DFT results

PBEsol+DMFT gives VHfCN (I-4m2) (on the lattice of TiHfCN) a Sommerfeld constant of 6.816 mJ/(mol K²).
PBEsol+DMFT predicts that Hf2Mo (P-3m1) has a Sommerfeld constant of 9.978 mJ/(mol K²).
PBEsol+DMFT gives CoIrSb2O8 (P-1) (+1.5% biaxial strain in the (010) plane) a Sommerfeld constant of 22.49 mJ/(mol K²).
PBEsol+DMFT predicts that FeBe3 (P4/mmm) (+0.8% uniaxial strain along [110]) (remark: not the ground state) has a Sommerfeld constant of 22.056 mJ/(mol K²).
PBEsol+DMFT predicts that Co4Ga3Ge (R-3m) has a Sommerfeld constant of 46.344 mJ/(mol K²).
PBEsol+DMFT gives Zr5VC6 (P-3m1) a Sommerfeld constant of 10.26 mJ/(mol K²).
PBEsol+DMFT gives Co4RhVS8 (R3m) a Sommerfeld constant of 25.40 mJ/(mol K²).
PBEsol+DMFT predicts that TaW2Mo (Pm) has a Sommerfeld constant of 3.312 mJ/(mol K²).